Simulation summary

Compound, Symmetry, Case, Functional, Remark, Result
C6H6BFO2, P2_1/c, +1% equibiaxial strain in (010), HSE06+D3, -, CBM effective mass 2.78 m0
InGaZnO4, P2/m, "Hf on In's site next to a vacancy of O, an ordered alloy", PBE0, -, E_b for Hf_In^• + v_O^•• → (Hf_In–v_O)^••• (positive means attraction) -0.44 eV; E_b for Hf_In^• + v_O^× → (Hf_In–v_O)^• (positive means attraction) -0.34 eV
AuNa2As, Cmcm, -, r²SCAN+rVV10, -, net magnetization 0.00 μB per atom
Al4La3Si2, C2/m, -, r²SCAN, -, elastic stiffness constant C46 -1.1 GPa
C17H16Cl2FePdS2, P-1, -, r²SCAN+rVV10, -, energy above the ground-state hull 202 meV per atom; cohesive energy 4.83 eV atom⁻¹; crystal density 2.04 g/cm3
Cu2YLaO4, P-3m1, -, r²SCAN, -, VB1–VB2 splitting 0.00 eV
In5Cl9, R-3c, -, r²SCAN+rVV10, has imaginary modes, most negative phonon frequency -30 1/cm; high-frequency edge of the phonon DOS 319 1/cm; highest LO phonon frequency at Γ 315 1/cm
VFe2Te3, P2_1/m, -, r²SCAN+rVV10, -, electric field gradient V_zz at V 2.11 ×10²¹ V/m²; EFG asymmetry parameter η at the V site 0.26; magnitude of C_Q(V) 2.66 MHz; highest zero-field quadrupole resonance frequency of the V nuclei 0.566 MHz